Task: estimate the DFT-PBEsol result for VRuNb2O8 (space group Immm) (remark: doubtful).
Answer: conventional cell volume 261.8 Å³ and number of formula units Z 2

Q: What does PET-OMat-S (machine-learned potential) give for GaAlNAs (space group P3m1)?
A: The cell volume V is 68.19 Å³ and the number of atoms in the cell is 4.

Q: What does DFT (LDA) give for TiAg2 (space group P4/nmm)?
A: The volume of the conventional unit cell is 96.23 Å³ and the number of atoms in the cell is 6.

Q: What does r2SCAN+U give for Ba2FeCrO5 (space group P-6m2)?
A: The unit cell volume is 286.0 Å³ and the number of formula units Z is 2.